Task: estimate the DFT-r2SCAN result for intermetallic Y₃Ir₂In₃ (P6̄2m).
Answer: orbital-resolved DOS at EF for Y 4d (eV⁻¹ per Y atom) 0.45, orbital-resolved DOS at EF for Ir 5d (eV⁻¹ per Ir atom) 0.45, orbital-resolved DOS at EF for In 5s (eV⁻¹ per In atom) 0.035 and orbital-resolved DOS at EF for In 5p (eV⁻¹ per In atom) 0.55

Q: What does DFT-r2SCAN give for intermetallic LaIr₂Ga₅ (Immm)?
A: The orbital-resolved DOS at EF for La 5d (eV⁻¹ per La atom) is 0.40, the orbital-resolved DOS at EF for La 4f (eV⁻¹ per La atom) is 0.13, the orbital-resolved DOS at EF for Ir 5d (eV⁻¹ per Ir atom) is 0.46, the orbital-resolved DOS at EF for Ga 4s (eV⁻¹ per Ga atom) is 0.037 and the orbital-resolved DOS at EF for Ga 4p (eV⁻¹ per Ga atom) is 0.26.

Task: estimate the r2SCAN+rVV10 result for intermetallic SrLaRh (P3m1).
Answer: orbital-resolved DOS at EF for Sr 4d (eV⁻¹ per Sr atom) 0.32, orbital-resolved DOS at EF for La 5d (eV⁻¹ per La atom) 0.39, orbital-resolved DOS at EF for La 4f (eV⁻¹ per La atom) 0.026 and orbital-resolved DOS at EF for Rh 4d (eV⁻¹ per Rh atom) 0.073

Task: estimate the DFT-r2SCAN result for intermetallic Sr₃Ag₄Sn₄ (Immm).
Answer: orbital-resolved DOS at EF for Sr 4d (eV⁻¹ per Sr atom) 0.47, orbital-resolved DOS at EF for Ag 4d (eV⁻¹ per Ag atom) 0.066, orbital-resolved DOS at EF for Sn 5s (eV⁻¹ per Sn atom) 0.052 and orbital-resolved DOS at EF for Sn 5p (eV⁻¹ per Sn atom) 0.67

Q: What does DFT-r2SCAN give for intermetallic CrCoRh₂ (I4/mmm)?
A: The orbital-resolved DOS at EF for Cr 3d (eV⁻¹ per Cr atom) is 0.67, the orbital-resolved DOS at EF for Co 3d (eV⁻¹ per Co atom) is 0.68 and the orbital-resolved DOS at EF for Rh 4d (eV⁻¹ per Rh atom) is 0.55.

Q: What does DFT-r2SCAN give for intermetallic Mg₂In₅ (C2/c)?
A: The orbital-resolved DOS at EF for In 5s (eV⁻¹ per In atom) is 0.14 and the orbital-resolved DOS at EF for In 5p (eV⁻¹ per In atom) is 0.39.

Q: What does DFT-r2SCAN give for Ga₃Ge (gallium germanide) (Fm3̄m)?
A: The orbital-resolved DOS at EF for Ga 4s (eV⁻¹ per Ga atom) is 0.12, the orbital-resolved DOS at EF for Ga 4p (eV⁻¹ per Ga atom) is 0.30, the orbital-resolved DOS at EF for Ge 4s (eV⁻¹ per Ge atom) is 0.080 and the orbital-resolved DOS at EF for Ge 4p (eV⁻¹ per Ge atom) is 0.36.

Task: estimate the r2SCAN+rVV10 result for ZrI₂Br (Cmcm).
Answer: orbital-resolved DOS at EF for Zr 4d (eV⁻¹ per Zr atom) 0.42, orbital-resolved DOS at EF for I 5p (eV⁻¹ per I atom) 0.042 and orbital-resolved DOS at EF for Br 4p (eV⁻¹ per Br atom) 0.020

Task: estimate the DFT-r2SCAN result for YMoN₂ (yttrium molybdenum nitride) (Pnma).
Answer: orbital-resolved DOS at EF for Y 4d (eV⁻¹ per Y atom) 0.034, orbital-resolved DOS at EF for Mo 4d (eV⁻¹ per Mo atom) 0.16 and orbital-resolved DOS at EF for N 2p (eV⁻¹ per N atom) 0.048

Q: What does DFT-r2SCAN give for LiTa₄O₈ (lithium tantalum oxide) (Cm)?
A: The orbital-resolved DOS at EF for Ta 5d (eV⁻¹ per Ta atom) is 0.31 and the orbital-resolved DOS at EF for O 2p (eV⁻¹ per O atom) is 0.032.

Task: estimate the DFT-r2SCAN result for La6Ag3N2 (I4/mmm).
Answer: orbital-resolved DOS at EF for La 5d (eV⁻¹ per La atom) 1.34, orbital-resolved DOS at EF for La 4f (eV⁻¹ per La atom) 0.10, orbital-resolved DOS at EF for Ag 4d (eV⁻¹ per Ag atom) 0.068 and orbital-resolved DOS at EF for N 2p (eV⁻¹ per N atom) 0.089

Task: estimate the r2SCAN+rVV10 result for BiPtTe (P3m1).
Answer: orbital-resolved DOS at EF for Bi 6s (eV⁻¹ per Bi atom) 0.025, orbital-resolved DOS at EF for Bi 6p (eV⁻¹ per Bi atom) 0.42, orbital-resolved DOS at EF for Pt 5d (eV⁻¹ per Pt atom) 0.19, orbital-resolved DOS at EF for Te 5s (eV⁻¹ per Te atom) 0.015 and orbital-resolved DOS at EF for Te 5p (eV⁻¹ per Te atom) 0.65

Q: What does DFT-r2SCAN give for Y2MgC (P63/mmc)?
A: The orbital-resolved DOS at EF for Y 4d (eV⁻¹ per Y atom) is 0.51 and the orbital-resolved DOS at EF for C 2p (eV⁻¹ per C atom) is 0.11.

Q: What does DFT-r2SCAN give for La2HfIr4Si3 (P-4m2)?
A: The orbital-resolved DOS at EF for La 5d (eV⁻¹ per La atom) is 0.46, the orbital-resolved DOS at EF for La 4f (eV⁻¹ per La atom) is 0.078, the orbital-resolved DOS at EF for Hf 5d (eV⁻¹ per Hf atom) is 0.48, the orbital-resolved DOS at EF for Ir 5d (eV⁻¹ per Ir atom) is 0.24 and the orbital-resolved DOS at EF for Si 3p (eV⁻¹ per Si atom) is 0.28.

Task: estimate the DFT-r2SCAN result for intermetallic Sc₅HfAl₃ (P6₃/mcm).
Answer: orbital-resolved DOS at EF for Sc 3d (eV⁻¹ per Sc atom) 1.16, orbital-resolved DOS at EF for Hf 5d (eV⁻¹ per Hf atom) 0.85 and orbital-resolved DOS at EF for Al 3p (eV⁻¹ per Al atom) 0.21

Q: What does DFT-r2SCAN give for CoRhSi (cobalt rhodium silicide) (Cmcm)?
A: The orbital-resolved DOS at EF for Co 3d (eV⁻¹ per Co atom) is 0.68, the orbital-resolved DOS at EF for Rh 4d (eV⁻¹ per Rh atom) is 0.61 and the orbital-resolved DOS at EF for Si 3p (eV⁻¹ per Si atom) is 0.19.

Task: estimate the r2SCAN+rVV10 result for La₄BiAs₂P (P2/m).
Answer: orbital-resolved DOS at EF for P 3p (eV⁻¹ per P atom) 0.023

Q: What does r2SCAN+U give for Ba₄Ta₃VO₁₂ (barium tantalum vanadium oxide) (Im3̄m)?
A: The orbital-resolved DOS at EF for Ba 5d (eV⁻¹ per Ba atom) is 0.034, the orbital-resolved DOS at EF for Ta 5d (eV⁻¹ per Ta atom) is 0.71, the orbital-resolved DOS at EF for V 3d (eV⁻¹ per V atom) is 0.086 and the orbital-resolved DOS at EF for O 2p (eV⁻¹ per O atom) is 0.037.

Q: What does DFT-r2SCAN give for intermetallic Mg₂HfIr₃ (Cmmm)?
A: The orbital-resolved DOS at EF for Hf 5d (eV⁻¹ per Hf atom) is 0.23 and the orbital-resolved DOS at EF for Ir 5d (eV⁻¹ per Ir atom) is 0.23.

Task: estimate the DFT-r2SCAN result for Y₂Pt₂BiSb (yttrium platinum bismuth antimonide) (Pm).
Answer: orbital-resolved DOS at EF for Y 4d (eV⁻¹ per Y atom) 0.006, orbital-resolved DOS at EF for Pt 5d (eV⁻¹ per Pt atom) 0.00, orbital-resolved DOS at EF for Bi 6s (eV⁻¹ per Bi atom) 0.00, orbital-resolved DOS at EF for Bi 6p (eV⁻¹ per Bi atom) 0.002, orbital-resolved DOS at EF for Sb 5s (eV⁻¹ per Sb atom) 0.00 and orbital-resolved DOS at EF for Sb 5p (eV⁻¹ per Sb atom) 0.002

Task: estimate the DFT-r2SCAN result for intermetallic PtZn₂Al₆ (Immm).
Answer: orbital-resolved DOS at EF for Pt 5d (eV⁻¹ per Pt atom) 0.075, orbital-resolved DOS at EF for Zn 3d (eV⁻¹ per Zn atom) 0.010 and orbital-resolved DOS at EF for Al 3p (eV⁻¹ per Al atom) 0.27

Q: What does DFT-r2SCAN give for Pt₆InAs (platinum indium arsenide) (P4/mmm)?
A: The orbital-resolved DOS at EF for Pt 5d (eV⁻¹ per Pt atom) is 0.66, the orbital-resolved DOS at EF for In 5s (eV⁻¹ per In atom) is 0.012, the orbital-resolved DOS at EF for In 5p (eV⁻¹ per In atom) is 0.061, the orbital-resolved DOS at EF for As 4s (eV⁻¹ per As atom) is 0.098 and the orbital-resolved DOS at EF for As 4p (eV⁻¹ per As atom) is 0.44.

Q: What does DFT-r2SCAN give for Sc₃MgC₄ (scandium magnesium carbide) (Immm)?
A: The orbital-resolved DOS at EF for Sc 3d (eV⁻¹ per Sc atom) is 0.33 and the orbital-resolved DOS at EF for C 2p (eV⁻¹ per C atom) is 0.20.

Task: estimate the DFT-r2SCAN result for ThTcAsN (P4/nmm).
Answer: orbital-resolved DOS at EF for Th 6d (eV⁻¹ per Th atom) 0.042, orbital-resolved DOS at EF for Th 5f (eV⁻¹ per Th atom) 0.028, orbital-resolved DOS at EF for Tc 4d (eV⁻¹ per Tc atom) 0.93, orbital-resolved DOS at EF for As 4s (eV⁻¹ per As atom) 0.003, orbital-resolved DOS at EF for As 4p (eV⁻¹ per As atom) 0.095 and orbital-resolved DOS at EF for N 2p (eV⁻¹ per N atom) 0.021